Calculated properties

Task: estimate the r2SCAN+rVV10 result for MgPtTe [F-43m, #216].
Answer: cell volume (12 atoms) 253.7 Å³

Q: What does r²SCAN give for ScMn2B2 [I4/mmm, #139]?
A: The cell volume (Z = 2) is 109.9 Å³.

Q: What does GGA-PBEsol give for Ta3Mo5 [Im-3m, #229]?
A: The cell volume is 256.9 Å³ and the number of formula units Z is 2.

Q: What does HSE give for C15 LaIr2?
A: The cell volume (24 atoms) is 451.0 Å³.

Q: What does DFT-LDA give for germanium disulphide [P4_12_12, #92]?
A: The cell volume is 257.9 Å³ and the number of formula units Z is 4.

Task: estimate the vdW-DF2 result for B1 manganous oxide.
Answer: cell volume 92.40 Å³, number of atoms in the cell 8 and volume per atom 11.55 Å³

Q: What does r²SCAN give for Mo2RuTe4 [P-1, #2]?
A: The cell volume is 362.8 Å³ and the number of formula units Z is 2.

Task: estimate the r²SCAN result for YGeO [P4/nmm, #129].
Answer: cell volume 110.0 Å³, number of formula units Z 2 and volume per atom 18.33 Å³

Q: What does optB86b-vdW give for orthorhombic iron ditelluride?
A: The cell volume is 126.1 Å³ and the number of formula units Z is 2.

Task: estimate the PBE+D3(BJ) result for HgTe [P3221].
Answer: cell volume (Z = 3) 181.5 Å³

Task: estimate the r²SCAN result for Li2In2GeS6 [Cc, #9].
Answer: cell volume 1012 Å³ and number of formula units Z 4

Q: What does PET-OMat-S (machine-learned potential) give for CsCl3 [R-3m, #166]?
A: The cell volume (hexagonal axes, Z = 3) is 614.8 Å³.